Simulation summary

[r2SCAN and HSE06] monoclinic Ba2F8Nb (space group Cm) (remark: signs depend on the cell's orientation): piezoelectric coefficient d11 = -1.4 pC/N, piezoelectric coefficient d12 = 2.3 pC/N, piezoelectric coefficient d13 = 2.4 pC/N, piezoelectric coefficient d15 = -0.4 pC/N, piezoelectric coefficient d24 = -1.0 pC/N, piezoelectric coefficient d26 = 4.1 pC/N
[r²SCAN] tetragonal Cr4MnV5 (space group P4/mmm): ⟨V_Bader⟩(V) = 11.4 Å^3, ⟨V_Bader⟩(Cr) = 13.9 Å^3, ⟨V_Bader⟩(Mn) = 14.6 Å^3
[r²SCAN] tetragonal Al2CaGa2 (space group P4/nmm): unscreened Drude plasma energy = 4.46 eV, unscreened plasma energy (minimum over polarisation directions) = 1.86 eV, lowest volume plasmon energy E_p = 13.58 eV, solar-weighted absorptance of an optically thick sample = 40 %, light transmittance τ_v of a 10 nm layer = 14 %, spectral width of the hyperbolic regime = 0.16 eV
[r²SCAN] hexagonal nickel monotelluride: CIELAB lightness L* = 80, CIE a* = 2, yellowness (b*) = 16, CIELAB chroma = 16
[DFT-LDA] Ga2InB2P5 (space group Cm): cell volume per atom = 16.8 Å³/atom
[r2SCAN+rVV10] monoclinic BaTe6WY2 (space group P2_1/m): cell volume per atom = 35.4 Å³/atom
[r²SCAN] tetragonal TiV3 (space group P4/nmm): modulus of rigidity = 49 GPa, Young modulus = 129 GPa
[r2SCAN + SOC] rhombohedral F3O4PSn3 (space group R3), holes in the valence band: largest ratio of power factor to scattering time at 300 K = 21 ×10¹⁰ W/(m K² s), largest ratio of power factor to scattering time at 600 K = 30 ×10¹⁰ W/(m K² s), largest ratio of power factor to scattering time at 900 K = 33 ×10¹⁰ W/(m K² s)